Simulation summary

We ran PBEsol on Mn2Ga (I4/mmm) (remark: the magnetic order is undecided) and found that its magnetic moment is 0.00 Bohr magnetons per atom. Experimentally, Mn2Ga (D022, I4/mmm) has a saturation moment per atom of 0.47 μB.

When Rh4CuAl3 (Pmmm) is calculated with r2SCAN, the ε2 at 0.5 eV excluding the intraband (Drude) term is 46, the ε2 at 0.75 eV excluding the intraband (Drude) term is 31, the ε2 at 1 eV excluding the intraband (Drude) term is 29, the ε2 at 1.25 eV excluding the intraband (Drude) term is 23, the ε2 at 1.5 eV excluding the intraband (Drude) term is 24 and the ε2 at 2 eV excluding the intraband (Drude) term is 21.